1. Ti3FeBe3Si2 [P-62m]: DFT-PBE unit-cell volume (Z = 1) 112.3 Å³, volume per atom 12.48 Å³
2. CH<sub>3</sub>Cl<sub>3</sub>Sn [Pnma]: MACE-MPA-0+D3(BJ) (machine-learned potential) unit-cell volume 667.3 Å³, number of atoms in the cell 32, volume per atom 20.85 Å³
3. ordered Cd<sub>0.25</sub>Mg<sub>0.75</sub>O [P-4m2]: PET-OMat-S (machine-learned potential) unit-cell volume (8 atoms) 106.8 Å³
4. Ga<sub>2</sub>AgSi<sub>2</sub>AsP<sub>4</sub> [P1]: DFT-r2SCAN unit-cell volume 201.9 Å³, number of atoms in the cell 10
5. IrHfSb [P4<sub>2</sub>/mmc]: optPBE-vdW unit-cell volume 131.8 Å³, number of atoms in the cell 6
6. Cu7Zn2 [P-62m]: DFT-r2SCAN unit-cell volume (Z = 1) 107.5 Å³
7. TiRh2 [P2/m]: PET-OMat-S (machine-learned potential) unit-cell volume 87.10 Å³, number of atoms in the cell 6
8. B1 SnC: PET-MAD-S 1.6 (machine-learned potential) unit-cell volume 106.8 Å³, number of atoms in the cell 8
9. AuIn2 [Fm-3m]: DFT-HSE06 unit-cell volume 285.4 Å³, number of atoms in the cell 12
10. BaAs3 [C2/m]: DFT-r2SCAN unit-cell volume 448.8 Å³, number of atoms in the cell 16
11. CuPt<sub>9</sub>Cr<sub>2</sub> [P4/mmm]: DFT-PBEsol unit-cell volume 171.3 Å³, number of formula units Z 1
12. Ni<sub>2</sub>Mg<sub>2</sub>Ca [I4/mmm]: vdW-DF2 unit-cell volume 198.8 Å³, number of atoms in the cell 10, volume per atom 19.88 Å³
13. Ti<sub>2</sub>CS [P6<sub>3</sub>/mmc]: r2SCAN+rVV10 unit-cell volume 99.04 Å³, number of atoms in the cell 8
14. GaMgAgTe<sub>3</sub> [Cm]: DFT-r2SCAN unit-cell volume 382.0 Å³, number of formula units Z 2, volume per atom 31.83 Å³
15. DyFe6GaGe5 [P-6m2]: DFT-r2SCAN unit-cell volume 185.4 Å³, number of formula units Z 1, volume per atom 14.26 Å³
16. ZnMgS<sub>2</sub> [Pna2<sub>1</sub>]: DFT-r2SCAN unit-cell volume 337.3 Å³, number of formula units Z 4